Calculated properties

r2SCAN meta-GGA predicts that LaVN3 (space group P1) has a highest polar LO phonon frequency of 957 cm-1. r2SCAN meta-GGA gives MgGa2SnO6 (space group R3) a highest polar LO phonon frequency of 711 cm-1. r²SCAN+U and HSE06 gives CrErO4 (space group #98) a highest polar LO phonon frequency of 951 cm-1. r²SCAN+U and HSE06 predicts that FeCrP2O8 (space group #11) has a highest polar LO phonon frequency of 1252 cm-1. r2SCAN meta-GGA predicts that SnSrN2 (space group #122) has a highest polar LO phonon frequency of 698 cm-1. r²SCAN and HSE06 predicts that Ca2V2O9 (space group #15) has a highest polar LO phonon frequency of 1603 cm-1. r²SCAN+U and HSE06 predicts that WAlO4 (space group #14) has a highest polar LO phonon frequency of 819 cm-1. r²SCAN+U and HSE06 predicts that CrOF3 (chromium oxide trifluoride) (space group #76) has a highest polar LO phonon frequency of 1096 cm-1.